Simulation summary

We ran DFT (r2SCAN) on Ru4Al3In9 (P1) (+1.2% biaxial strain in the (001) plane) and found that its frequency of the lowest Γ-point optical mode (negative values denote imaginary frequencies) is 47.71 cm⁻¹.
We ran hybrid DFT (HSE06) on rhombohedral NbRu₃Si₄ (R3) and found that its frequency of the lowest Γ-point optical mode (negative values denote imaginary frequencies) is 149.6 cm⁻¹.
We ran DFT-PBEsol on rhombohedral La₂InFeO₆ (R3̄) (remark: not the ground state) and found that its frequency of the lowest Γ-point optical mode (negative values denote imaginary frequencies) is -25.18 cm⁻¹.
We ran DFT (LDA) on Ge2SeTe (R3m) and found that its frequency of the lowest Γ-point optical mode (negative values denote imaginary frequencies) is 59.32 cm⁻¹.
When Hf2RuAu (Fm-3m) (on the lattice of Hf2RuCu) is calculated with DFT-PBEsol, the frequency of the lowest Γ-point optical mode (negative values denote imaginary frequencies) is 96.20 cm⁻¹.
We ran DFT (r2SCAN) on rhombohedral CdZn₃Pb₂O₈ (R3̄m) and found that its frequency of the lowest Γ-point optical mode (negative values denote imaginary frequencies) is 85.03 cm⁻¹.
When rhombohedral La₂FeZnO₆ (R3̄) (at a pressure of 20 GPa) is calculated with CHGNet 0.3.0 (machine-learned potential), the frequency of the lowest Γ-point optical mode (negative values denote imaginary frequencies) is 73.27 cm⁻¹.
When tetragonal KInTe₂ (I4/mcm) is calculated with DFT-PBEsol, the frequency of the lowest Γ-point optical mode (negative values denote imaginary frequencies) is 45.70 cm⁻¹, the lattice thermal conductivity (κ_xx + κ_yy + κ_zz)/3 at 300 K is 1.316 W/m·K, the in-plane (⊥ c) lattice thermal conductivity at 300 K is 0.761 W/m·K, the c-axis component of the lattice thermal conductivity tensor at 300 K is 2.424 W/m·K and the κ_l,avg (300 K, no isotope scattering) is 1.325 W/m·K.
We ran PET-OMat-S (machine-learned potential) on ScTe (P63/mmc) (at 3 GPa) and found that its frequency of the lowest Γ-point optical mode (negative values denote imaginary frequencies) is 78.37 cm⁻¹.
We ran PET-OMAD-S (machine-learned potential) on rhombohedral CdY₄Zn₂Al (R3̄m) and found that its frequency of the lowest Γ-point optical mode (negative values denote imaginary frequencies) is 76.97 cm⁻¹.
When orthorhombic LiBF₄ (Cmcm) is calculated with DFT (r2SCAN), the frequency of the lowest Γ-point optical mode (negative values denote imaginary frequencies) is 61.32 cm⁻¹.
When orthorhombic Sn₃Si₆C (Imm2) (at a pressure of 1 GPa) is calculated with DFT-PBEsol, the frequency of the lowest Γ-point optical mode (negative values denote imaginary frequencies) is 52.02 cm⁻¹.
We ran DFT-PBEsol on Cs2Ni4Se3S (Amm2) and found that its frequency of the lowest Γ-point optical mode (negative values denote imaginary frequencies) is 42.61 cm⁻¹.
We ran DFT (r2SCAN) on tetragonal KAgC₂ (P4/mmm) (-2.25% (110) biaxial strain) and found that its frequency of the lowest Γ-point optical mode (negative values denote imaginary frequencies) is 64.72 cm⁻¹.
When Pb4Cu2SeTe5 (P3m1) is calculated with PET-OMat-S (machine-learned potential), the frequency of the lowest Γ-point optical mode (negative values denote imaginary frequencies) is -41.21 cm⁻¹.
We ran PET-OMat-S (machine-learned potential) on orthorhombic NiSi (Pmmn) and found that its frequency of the lowest Γ-point optical mode (negative values denote imaginary frequencies) is 184.6 cm⁻¹.